Calculated properties

## BaAuSb (P63/mmc)
HSE06 results
net moment per formula unit: 0.00 μB

## SrMo2O4 (P21/m)
r²SCAN+U results
net moment per formula unit: 0.00 μB

## NaCuCr₂Se₄ (sodium copper chromium selenide) (R3m, No. 160)
r²SCAN+rVV10 results
remark: the magnetic order is undecided
net moment per formula unit: 0.00 μB

## Ce-Ni-Ga compound Ce₂Ni₃Ga₅ (Ibam, No. 72)
r2SCAN results
net moment per formula unit: 0.00 μB